Calculated properties

delafossite CuLaO2, +3% uniaxial strain along [11-20] | DFT (PBEsol) | lowest optical phonon at the zone centre (negative if imaginary) 110.9 cm⁻¹